1L-MgBr2/1L-WSTe | r²SCAN+rVV10 with HSE06 band edges (remark: this method failed a lab check: barrier for holes) | band offset VBM(WSTe) − VBM(MgBr2): 3.48 eV
SrCu (R-3m), -3% uniaxial strain along [0001] | PBEsol+D3(BJ) | computed bandgap: 0.0 eV
Ca2BO3F (R-3c) | hybrid DFT (HSE06) | B0: 56 GPa
Au1 Ge1 Y1 (10-12) surface (P63mc), terminated by half a layer of Au over Ge and 2 Y | DFT (r2SCAN) | work function Φ: 3.5 eV
Hf2 N2 S1 (Immm), V_S defect, growth conditions giving the lowest defect formation energy | r²SCAN with HSE06 band edges | formation energy at the VBM for charge state +2: -0.50 eV | formation energy at the VBM for charge state +1: 0.78 eV | formation energy at the VBM for charge state 0: 2.69 eV | formation energy at the VBM for charge state -1: 5.47 eV
Hf1 Na2 Rb2 Te4 (C222) | evGW0@r²SCAN | computed Eg (direct): 3.827 eV
In1 S6 Y3 (Pnnm) | DFT (r2SCAN) | cV(298 K): 0.400 J g⁻¹ K⁻¹
La3ZnAlS7 (P63), at 600 K | DFT (r2SCAN) | lattice thermal conductivity: 1.0 W/m-K | isotopically pure lattice thermal conductivity: 1.0 W/m-K | κ_lat (grain size 100 nm): 0.84 W/m-K | thermal diffusivity of the lattice: 0.58 mm²/s | CV/V: 1.73 MJ/(m³ K) | heat-capacity-weighted mean anharmonic linewidth relative to frequency (%): 4.0
Ce2 Cl2 Pb1 (P-3m1) | hybrid DFT (HSE06) | computed bandgap: 0.7 eV
ordered Hf0.5Zr0.5B2 (Immm) | DFT (r2SCAN) | 5d-projected local density of states at the Fermi level per eV per hafnium atom: 0.19 | 4d-projected local density of states at the Fermi level per eV per zirconium atom: 0.21 | 2p-projected local density of states at the Fermi level per eV per boron atom: 0.036
ordered SnS0.5Se1.5 (P-1) | r²SCAN+D3(BJ) | E_form: -0.5 eV/atom
O6 Sr2 Te1 Zn1 (C2/m) | DFT (r2SCAN) | percent a-axis strain at 1% volumetric strain: 0.33 | Δb/b (%) per 1% ΔV/V: 0.35 | % change in c per 1% change in cell volume: 0.30